Calculated properties

Calculations on an Al antisite on the In site (Al_{In}) in InAl₄Sb₅ [#44] (in the growth environment that most promotes this defect) with r2SCAN+rVV10 with HSE06 band edges yield an energy of defect formation with the Fermi level at the gap centre of 0.00 eV.
Calculations on Sc₃IrGaAl₂Ge₂ [#38] with r2SCAN yield an Al quadrupolar coupling constant CQ (absolute value) of 10.8 MHz, a highest Al NQR frequency of 3.06 MHz, a germanium electric field gradient (Vzz) of -6.25 ×10²¹ V/m², an EFG asymmetry parameter η at the Ge site of 0.62, a Ge quadrupolar coupling constant CQ (absolute value) of 29.6 MHz and a highest Ge NQR frequency of 4.78 MHz.
Calculations on Ta2RhAu [I4/mmm] with r2SCAN yield a mean interband ε″ (800–2500 nm) of 36.
With r2SCAN with HSE06 band edges, we obtain for substitutional Sr on the Ag site (Sr_{Ag}) in silver(I) metaphosphate [#14] (in the growth environment that most promotes this defect) a formation energy in the +1 charge state with the Fermi level at the valence band maximum of -0.14 eV and a formation energy in the -1 charge state with the Fermi level at the valence band maximum of 5.76 eV.
With r2SCAN, we obtain for YRhPdGe₂ [#129] an Y 4d contribution to N(EF) in states per eV per Y atom of 0.60, a Rh 4d contribution to N(EF) in states per eV per Rh atom of 0.30, a Pd 4d contribution to N(EF) in states per eV per Pd atom of 0.18, a Ge 4s contribution to N(EF) in states per eV per Ge atom of 0.055 and a Ge 4p contribution to N(EF) in states per eV per Ge atom of 0.26.
With r2SCAN, we obtain for Nb₂GaSb₃ [#115] a free-carrier plasma energy without interband screening of 1.89 eV, a minimum unscreened plasma energy over polarizations of 1.76 eV, an energy of the lowest plasmon mode of 17.95 eV, an αs (opaque sample) of 52 %, a daylight transmission at 10 nm thickness of 20 % and a width of the energy range where the principal components of Re ε differ in sign of 0.00 eV.
With r2SCAN, we obtain for K₈(BO₂)(BO₃)₂ [#12] a B–O nearest-neighbor distance of 1.27 Å and a K–O nearest-neighbor distance of 2.63 Å.
With r2SCAN+rVV10, we obtain for VHf₃S₄Te₄ [#156] (+1.2% shear deformation between [112̄0] and [0001]) (remark: doubtful: the cells may differ in a second way, such as a distortion that only some of them made, so their differences needn't come from the stated change) a density of states within about 0.4 eV of the Fermi energy of 0.309 states/eV per atom, a DOS spin polarization near EF of 34.64 %, a max. atomic spin moment ms of 1.623 μ_B and a total energy per atom referenced to zero strain of -0.926 meV/atom.
Calculations on ScTiCoRu [#216] with r2SCAN yield a Ru 4d PDOS per atom integrated over occupied states of 7.5 and a normalized first moment of the occupied Ru 4d projected density of states about EF of -2.59 eV.
With HSE06+SOC, we obtain for Ga₀.₅In₀.₅As/In₀.₁₈₇₅Al₀.₈₁₂₅As₀.₇₅Sb₀.₂₅, coherently strained to (001)-oriented InP a conduction band offset of the second layer with respect to the first layer of 0.864 eV, a valence band offset of the first layer with respect to the second layer of 0.116 eV, a theoretical energy gap of the first layer of 0.652 eV and a theoretical energy gap of the second layer of 1.63 eV.
With r2SCAN+U, we obtain for LiPbVCl6 [P312] an average QTAIM charge of Li of 0.91 e, an average QTAIM charge of Pb of 1.39 e, an average QTAIM charge of V of 1.80 e and an average QTAIM charge of Cl of -0.68 e.
With r2SCAN+U, we obtain for monoclinic tungsten(IV) oxide [#14] a mean Bader atomic volume of tungsten of 10.6 Å^3 and a mean Bader atomic volume of oxygen of 11.8 Å^3.
Calculations on Nb2V4Zn3N3 [C2/c] with r2SCAN yield a niobium electric field gradient (Vzz) of 2.00 ×10²¹ V/m², an EFG asymmetry parameter η at the Nb site of 0.22, a Nb quadrupolar coupling constant CQ (absolute value) of 15.5 MHz and a highest Nb NQR frequency of 2.57 MHz.
With r2SCAN+rVV10, we obtain for Rb₄YNp₃Se₈ [#166] a heat of formation of -1.86 eV/atom.
With r2SCAN, we obtain for a (107)-oriented surface of Ti₂TaB₄ [#44] a surface formation energy of 3.40 J/m^2.
With r2SCAN+rVV10, we obtain for amorphous Si45As6Se49 (remark: a learned potential made the glass; its conductivities tend to be high) a minimum thermal conductivity at 300 K (Cahill-Pohl model) of 0.41 W m⁻¹ K⁻¹, a high-temperature minimum thermal conductivity (Cahill model) of 0.42 W m⁻¹ K⁻¹, a longitudinal speed of sound of 3.29 km s⁻¹ and a transverse sound speed cT of 1.86 km s⁻¹.
With r2SCAN+rVV10, we obtain for AuAlSe₂ [#72] a theoretical Eg^dir of 1.76 eV and a theoretical E_gap with SO coupling of 1.48 eV.
Calculations on La₂ZnNiO₆ [#148] with r2SCAN yield a shear modulus of 61 GPa and a Young's modulus E of 164 GPa.
With r2SCAN+rVV10, we obtain for the cubic CaF₂(111)/trigonal CaZn₂P₂(0001) interface a work of separation of 0.974 J/m^2, a shortest interfacial contact distance of 2.11 Å and an interface dipole Δ of -1.11 eV.
Calculations on AlCr₅S₈ [#216] (temp. 600 K) with r2SCAN yield a lattice component of thermal conductivity (κl) of 7.5 W m⁻¹ K⁻¹, a phonon thermal conductivity of the isotopically pure crystal of 7.5 W m⁻¹ K⁻¹, a phonon thermal conductivity κph in grains of size 100 nm of 4.2 W m⁻¹ K⁻¹, a thermal diffusivity due to phonons of 3.4 mm²/s, a constant-volume volumetric heat capacity ρc_v of 2.20 MJ/(m³ K) and a heat-capacity-weighted anharmonic linewidth (% of frequency) of 1.5.
Calculations on amorphous As23Se70Te7 with r2SCAN with HSE06's shift (remark: a learned potential made the glass) yield a RI at 1550 nm of 3.054.
With PBEsol, we obtain for a (110)-oriented surface of Pt₅Ni₄ [#139] (film 11.3 angstroms in thickness) a density of states within about 0.2 eV of the Fermi energy of 1.597 states/eV per atom, a DOS spin polarization near EF of -45.83 % and a max. atomic spin moment ms of 0.788 μ_B.
With r2SCAN, we obtain for YLuO₃ [#155] a ρ of 7.362 g/cm^3, a ⟨dNN⟩ of 2.208 Å, a lattice parameter a of 5.709 Å, a lattice constant c of 14.95 Å and an average Lu-site bond length (6 nearest neighbors) of 2.246 Å.
With r2SCAN, we obtain for Th₂CP [#166] a phosphorus electric field gradient (Vzz) of 0.01 ×10²¹ V/m².